First-principles data

PET-OMat-S (machine-learned potential) gives NbWO5 (space group I4mm) a volume of the conventional unit cell (Z = 2) of 269.9 Å³.

r2SCAN+rVV10 gives MnTe2 (manganese ditelluride) (space group P-3m1) a volume of the conventional unit cell (Z = 1) of 78.90 Å³.

CHGNet 0.3.0 (machine-learned potential) predicts that La2CdTiO6 (space group Fm-3m) has a volume of the conventional unit cell (Z = 4) of 546.7 Å³.

r2SCAN+rVV10 predicts that IrPd3 (space group Pm-3m) has a volume of the conventional unit cell (Z = 1) of 58.32 Å³.

HISS predicts that AuAlSnSe4 (space group I-4) has a volume of the conventional unit cell of 372.4 Å³ and a number of formula units Z of 2.

GGA-PBEsol predicts that Hf5Ni3 (space group P4/mmm) has a volume of the conventional unit cell (8 atoms) of 136.0 Å³.

CHGNet 0.3.0 (machine-learned potential) predicts that NbVO5 (space group P2_1/m) has a volume of the conventional unit cell of 192.9 Å³ and a number of formula units Z of 2.

r2SCAN+rVV10 gives BaSn2F6 (space group Immm) a volume of the conventional unit cell (Z = 2) of 311.9 Å³.

MACE-MPA-0 (machine-learned potential) predicts that TiPt6Pd (space group P4/mmm) has a volume of the conventional unit cell (8 atoms) of 123.6 Å³.

r2SCANh predicts that Cu2ZnSiO4 (space group Pc) has a volume of the conventional unit cell (Z = 2) of 178.2 Å³.

SevenNet-0 (machine-learned potential) predicts that K2MgBrClI2 (space group Immm) has a volume of the conventional unit cell of 490.0 Å³ and a number of formula units Z of 2.

HSE gives Mg2Li (space group C2/c) a volume of the conventional unit cell (12 atoms) of 259.8 Å³.

SevenNet-0 (machine-learned potential) gives Hf2TiCrN4 (space group I-4m2) a volume of the conventional unit cell (16 atoms) of 169.3 Å³ and a volume per atom of 10.58 Å³.

r²SCAN gives PdIn (space group P-6m2) a volume of the conventional unit cell of 36.61 Å³, a number of formula units Z of 1 and a volume per atom of 18.30 Å³.

r²SCAN predicts that PbWO4 (lead tungstate) (space group P2_13) has a volume of the conventional unit cell of 403.2 Å³ and a number of formula units Z of 4.

r²SCAN predicts that Sr2AgGa (space group P4/mmm) has a volume of the conventional unit cell of 117.9 Å³, a number of formula units Z of 1 and a volume per atom of 29.47 Å³.

GGA-PBE predicts that LaBi2TiO6 (space group P3m1) has a volume of the conventional unit cell (10 atoms) of 147.8 Å³.

HSE predicts that LaRhIn5 (space group P4/mmm) has a volume of the conventional unit cell of 168.4 Å³, a number of formula units Z of 1 and a volume per atom of 24.06 Å³.

r2SCAN+rVV10 predicts that Pb(OH)3 (space group R3) has a volume of the conventional unit cell (hexagonal axes) of 445.6 Å³ and a number of formula units Z of 6.

PET-OMat-S (machine-learned potential) gives Hf3Co4Ge4 (space group Immm) a volume of the conventional unit cell of 325.6 Å³, a number of atoms in the cell of 22 and a volume per atom of 14.80 Å³.

GGA-PBEsol gives hcp In (space group P63/mmc) a volume of the conventional unit cell (2 atoms) of 51.39 Å³.

SevenNet-l3i5 (machine-learned potential) predicts that Gd2B3C2 (space group Cmmm) has a volume of the conventional unit cell of 174.4 Å³ and a number of formula units Z of 2.

GGA-PBEsol gives Fe3O4 (iron(II,III) oxide) (space group Fd-3m) (remark: not the ground state) a volume of the conventional unit cell of 521.4 Å³ and a number of atoms in the cell of 56.

PET-OMat-S (machine-learned potential) gives HfTi3WC5 (space group R3m) a volume of the conventional unit cell (hexagonal axes, 30 atoms) of 320.9 Å³ and a volume per atom of 10.70 Å³.

MACE-MPA-0 (machine-learned potential) gives Hf4B3C (space group Pm-3m) a volume of the conventional unit cell (Z = 1) of 111.2 Å³.

GGA-PBEsol gives Rb (space group I4/mmm) a volume of the conventional unit cell of 173.2 Å³ and a number of atoms in the cell of 2.

MACE-MPA-0 (machine-learned potential) gives Si2Ge (space group P63/mmc) a volume of the conventional unit cell (Z = 2) of 98.95 Å³.

r²SCAN gives HgBe2ZnS2Se2 (space group Cmm2) a volume of the conventional unit cell (16 atoms) of 315.5 Å³ and a volume per atom of 19.72 Å³.

r²SCAN predicts that Al5O3(PO4)3 (space group C2) has a volume of the conventional unit cell of 587.9 Å³ and a number of atoms in the cell of 46.

rVV10 gives Ge2TeSe3 (space group P-3m1) a volume of the conventional unit cell of 293.3 Å³ and a number of formula units Z of 2.

MACE-MPA-0 (machine-learned potential) predicts that Mn2Ir3Au3 (space group P-4m2) has a volume of the conventional unit cell (Z = 1) of 124.6 Å³ and a volume per atom of 15.57 Å³.

r²SCAN predicts that HfW2O6 (space group P4_2/mnm) has a volume of the conventional unit cell of 209.3 Å³ and a number of atoms in the cell of 18.